Calculated properties

compound; space group; functional; remark; result
HfMnZn₂; P6̄m2, #187; r²SCAN; -; unit-cell volume (Z = 6) 381.1 Å³
In4AlAs4Sb; I-4; GGA-PBEsol; -; "unit-cell volume 562.1 Å³; number of formula units Z 2"
BaSrCa2S4; Cmmm; HSE; -; "unit-cell volume 431.1 Å³; number of formula units Z 2"
RhPt5Pd4; P4/mmm; PET-MAD-S 1.6 (machine-learned potential); -; "unit-cell volume 150.2 Å³; number of atoms in the cell 10"
Nd₂CuScS₅; Cmc2₁, #36; r²SCAN; -; "unit-cell volume 735.8 Å³; number of formula units Z 4; volume per atom 20.44 Å³"
FeAs₂ (iron diarsenide); Pnnm, #58; GGA-PBEsol; -; "unit-cell volume 87.97 Å³; number of formula units Z 2"
LiCu₂O₃; Cc, #9; r²SCAN; -; "unit-cell volume 225.8 Å³; number of formula units Z 4"
HfRhCuSi₂; I4̄m2, #119; PET-OMat-S (machine-learned potential); -; "unit-cell volume 147.3 Å³; number of atoms in the cell 10"
MgZr₃; P6₃/mmc, #194; r²SCAN+SOC; -; unit-cell volume (Z = 2) 180.2 Å³
Ag2RuVO6; R-3; r²SCAN+U; -; "unit-cell volume (hexagonal axes, 60 atoms) 737.4 Å³; volume per atom 12.29 Å³"
MoCoRh₅Ge; Pmmm, #47; HSE; -; unit-cell volume (8 atoms) 106.2 Å³
BeSi₄O₉; Ccc2, #37; PBE0; -; "unit-cell volume 709.0 Å³; number of atoms in the cell 56"
SrAg2Al3; P6/mmm; r²SCAN; -; unit-cell volume (Z = 1) 121.0 Å³
BeZnPbTe₃; Cc, #9; GGA-PBEsol; -; "unit-cell volume 697.8 Å³; number of atoms in the cell 24"
Na2AuSn; F-43m; GGA-PBEsol; -; "unit-cell volume 335.6 Å³; number of atoms in the cell 16"
Sr2Ge2Si; P-1; r²SCAN; -; "unit-cell volume 276.5 Å³; number of formula units Z 2; volume per atom 27.65 Å³"
LiAg₂AuTe₂; I4₁22, #98; r²SCAN+rVV10; -; "unit-cell volume 1107 Å³; number of formula units Z 8"
AgAu₃Br₃I; Cm, #8; mBEEF; -; "unit-cell volume (Z = 2) 588.8 Å³; volume per atom 36.80 Å³"
LiNiGe; Pnma, #62; r²SCAN; -; unit-cell volume (Z = 4) 168.7 Å³
LaGa₃Al; I4mm, #107; r²SCAN; -; "unit-cell volume 207.1 Å³; number of atoms in the cell 10"
LaCoGe3; I4mm; SevenNet-l3i5 (machine-learned potential); -; "unit-cell volume 189.0 Å³; number of formula units Z 2"
IrWO₅; I4mm, #107; GGA-PBE; -; unit-cell volume (Z = 2) 240.1 Å³
pyrochlore yttrium dititanate; -; HSE; -; "unit-cell volume 1020 Å³; number of formula units Z 8; volume per atom 11.59 Å³"
bcc elemental antimony; -; GGA-PBE; -; "unit-cell volume 54.20 Å³; number of atoms in the cell 2"
TlSe3Cl; R3m; SevenNet-l3i5 (machine-learned potential); doubtful: it relaxed to a cell whose proportions differ from the given one's by over 8%; unit-cell volume (hexagonal axes, 15 atoms) 474.0 Å³
Ni₃GeSe₄; I4̄2m, #121; r²SCAN; -; "unit-cell volume 315.3 Å³; number of formula units Z 2"
MoTa₂W₃; Cmm2, #35; DFT-LDA; -; "unit-cell volume (12 atoms) 191.7 Å³; volume per atom 15.97 Å³"
In₃GaNAs₃; R3m, #160; PET-OMat-S (machine-learned potential); -; "unit-cell volume (hexagonal axes, Z = 3) 603.4 Å³; volume per atom 25.14 Å³"
TaNbMoS₆; Cm, #8; rev-vdW-DF2; -; "unit-cell volume 345.7 Å³; number of formula units Z 2"
Ru₄Zn₂Si₃; P4/mmm, #123; r²SCAN; -; "unit-cell volume 229.5 Å³; number of formula units Z 2"
RbSrRu₃RhAs₄; Pmm2, #25; r²SCAN; -; "unit-cell volume 215.3 Å³; number of formula units Z 1"
Bi4Al5Ir3O18; P2; r²SCAN; -; "unit-cell volume 387.3 Å³; number of formula units Z 1"